Calculated properties

kesterite AgCuSe4SnZn, Al dopant on a Zn site (Al_Zn), at the chemical potential limit most favorable to the defect by r2SCAN+rVV10 with HSE06 band edges -> E_f(q = +1, EF = E_VBM) -0.14 eV, E_f(q = 0, EF = E_VBM) 0.63 eV
zinc-blende GaAs in F-43m, C on As's site by hybrid DFT (HSE06) -> total magnetisation (charge state -1) 0 μ_B
AlAuBaGa2 in Imm2, #44 by r2SCAN+SOC -> electronic density of states near the Fermi level (within about 0.2 eV) 0.384 states/eV per atom
ZrHTeI in R3m by hybrid DFT (HSE06) -> calculated minimum direct band gap 2.38 eV, calculated electronic band gap Eg with SOC included 1.61 eV, calculated minimum direct band gap with spin-orbit coupling 2.14 eV
Ca4InGe3 in Pmm2 by DFT (r2SCAN) -> product of resistivity and electron mean free path along the least favourable axis 412 ×10⁻¹⁶ Ω m²
Co5FeLi2 in I4/mmm, #139, -2.4% axial strain in the [100] direction by PET-OMat-S (machine-learned potential) -> volume per atom 11.0 Å3/atom
SbZn2Zr5 in I4/mcm, #140 by DFT (r2SCAN) -> shortest Zn–Zn distance 2.64 angstrom, shortest Zr–Zn bond length 2.85 angstrom, shortest Zr–Sb bond length 3.01 angstrom
FeNSc3 in Pm-3m, #221 by LDA+SOC -> electronic density of states near the Fermi level (within about 0.2 eV) 1.182 states/eV per atom, maximum local spin moment 2.109 μ_B
IrPt2Sc4Zn in R-3m, #166 by DFT (r2SCAN) -> ΔEf -1.05 eV per atom
MgO4Zn3 in Pmn21, #31 by DFT (r2SCAN) -> formation energy relative to the convex hull 24 meV per atom, E_coh per atom 4.13 eV per atom, mass density 5.00 g cm⁻³
Br2KRb in R-3m, #166 by BEEF-vdW -> calculated Eg (direct) 4.298 eV
Cr6Mn2Ti in C2/m, #12 by DFT (r2SCAN) -> DOS at the Fermi level 0.42 per eV per atom